{"compound": "tetragonal Au4 Mn1 Te4", "space_group": "I-42m, No. 121", "method": "AM05", "remark": "another spin order may be lower", "net magnetic moment [μB per formula unit]": 3.93}
{"compound": "trigonal Cl6 Li2 Tc1", "space_group": "P-31m, No. 162", "method": "r2SCAN meta-GGA", "net magnetic moment [μB per formula unit]": 0.00}
{"compound": "trigonal Na1 Po6 Te2", "space_group": "P-3m1, No. 164", "method": "r2SCAN meta-GGA", "net magnetic moment [μB per formula unit]": 0.00}
{"compound": "hexagonal La5 Pb3 Zn1", "space_group": "P63/mcm, No. 193", "method": "r2SCAN meta-GGA", "total magnetic moment per formula unit [μB]": 2.48}